According to SCAN, spinel LiTi2O4 has a volume of the conventional unit cell (Z = 8) of 585.8 Å³. According to r2SCAN, Co1 O6 P2 in P-31m, trigonal (remark: not the ground state) has a conventional cell volume of 77.72 Å³, a number of formula units Z of 1 and a volume per atom of 8.636 Å³. At the r2SCAN level, Ti1 W1 in Cmmm, orthorhombic shows a volume of the conventional unit cell (Z = 2) of 64.00 Å³. According to r²SCAN+rVV10, LaTa2NbN6 in P-1 has a volume of the conventional unit cell (20 atoms) of 279.4 Å³. According to PBE, Fe1 H1 Se2 in Pnnm, orthorhombic has a unit-cell volume of 114.4 Å³ and a number of atoms in the cell of 8. At the PET-OMat-S (machine-learned potential) level, Ge in P43212, tetragonal shows a unit cell volume (12 atoms) of 260.0 Å³. According to LDA, Li1 P1 S1 in P21/m, monoclinic has a cell volume (Z = 2) of 105.8 Å³. According to OFR2, Sc3 Zr1 in Pmmn, orthorhombic has a cell volume V of 190.0 Å³ and a number of atoms in the cell of 8. At the PET-OMat-S (machine-learned potential) level, Nb1 Ni2 Ta1 in P4/mmm, tetragonal shows a volume of the conventional unit cell (4 atoms) of 57.25 Å³ and a volume per atom of 14.31 Å³. According to r²SCAN+U, BiNi2ScO6 in R3 has a unit-cell volume (hexagonal axes, 30 atoms) of 343.2 Å³ and a volume per atom of 11.44 Å³. At the PET-OMat-S (machine-learned potential) level, Ti1 W2 in P63/mmc, hexagonal shows a conventional cell volume of 208.8 Å³ and a number of formula units Z of 4. At the HSE06 level, C7 Y4 in P21/c, monoclinic shows a volume of the conventional unit cell of 632.3 Å³ and a number of atoms in the cell of 44. According to r2SCAN, LiSc2Te4 in R-3m has a cell volume V (hexagonal axes) of 600.4 Å³, a number of atoms in the cell of 21 and a volume per atom of 28.59 Å³. According to HSE06+D3(BJ), Te3 Zr1 in P21/m, monoclinic has a volume of the conventional unit cell (Z = 2) of 216.3 Å³. According to PBEsol, WSnS4 in Cmmm has a unit-cell volume of 250.5 Å³, a number of formula units Z of 2 and a volume per atom of 20.88 Å³. At the r²SCAN+D3(BJ)-ATM level, ZnCd2Al3Bi3Te3 in Cm shows a volume of the unit cell of 769.2 Å³ and a number of formula units Z of 2. According to LDA, C1 Hf2 S1 in R3m, rhombohedral has a volume of the unit cell (hexagonal axes, 12 atoms) of 170.0 Å³ and a volume per atom of 14.17 Å³. According to SevenNet-0 (machine-learned potential), Ga1 Sb1 has a conventional cell volume of 240.4 Å³, a number of atoms in the cell of 8 and a volume per atom of 30.05 Å³. According to PBEsol, MgHg2ZnS4 in R3m has a volume of the unit cell (hexagonal axes) of 554.2 Å³ and a number of atoms in the cell of 24. According to r2SCAN, Ga3 Pt1 Sm1 in I-4m2, tetragonal has a conventional cell volume (Z = 2) of 185.3 Å³. According to PET-OMAD-S (machine-learned potential), Al2BP3 in C222 has a unit cell volume of 411.9 Å³ and a number of atoms in the cell of 24. According to PBEsol, Pd1 Sb1 Sr1 in Pnma, orthorhombic has a unit cell volume of 287.9 Å³, a number of atoms in the cell of 12 and a volume per atom of 23.99 Å³. According to r²SCANh, Cr1 Ge1 O6 Ru1 in P42nm, tetragonal has a unit cell volume (18 atoms) of 177.5 Å³. According to PBE, La2CoScO6 in P21/c has a cell volume V of 245.0 Å³, a number of formula units Z of 2 and a volume per atom of 12.25 Å³. According to PBEsol, Pd2Au5AgHg in Cm has a cell volume V of 300.2 Å³ and a number of atoms in the cell of 18. At the r2SCAN level, As1 In4 P2 Sb1 in Pmm2, orthorhombic shows a volume of the unit cell (8 atoms) of 229.0 Å³. According to SCAN, Rb1 Se2 Ta1 in P-6m2, hexagonal has a unit cell volume of 93.91 Å³, a number of atoms in the cell of 4 and a volume per atom of 23.48 Å³. At the r²SCAN+U level, Cr2 Li3 O6 V1 in C2/m, monoclinic shows a unit cell volume of 211.2 Å³ and a number of atoms in the cell of 24. At the r2SCAN level, TiMo3 in P4/mmm shows a conventional cell volume (Z = 1) of 62.23 Å³. According to r2SCAN, NaTaW2Si6N12 in P-62m has a unit-cell volume of 247.7 Å³, a number of atoms in the cell of 22 and a volume per atom of 11.26 Å³. At the AM05 level, ZrRuFePb in F-43m shows a cell volume of 257.9 Å³ and a number of formula units Z of 4. According to MACE-MPA-0 (machine-learned potential), FeRh2Sb in I4/mmm has a unit cell volume (Z = 2) of 121.6 Å³.